Calculated properties

r2SCAN+U gives tetragonal As2MnO8Zr [I-4m2] (at 300 K) a 3rd-order/2nd-order force ratio in percent for thermal displacements with classical statistics of 15, a percentage contribution of four-phonon processes to the scattering of heat-carrying phonons of 8 and a wave-like tunneling share of κL in percent of 6.
r²SCAN predicts that tetragonal BaMn2P2 [I4/mmm] (at 300 K) has a 3rd-order/2nd-order force ratio in percent for thermal displacements with classical statistics of 19, a percentage contribution of four-phonon processes to the scattering of heat-carrying phonons of 11 and a wave-like tunneling share of κL in percent of 1.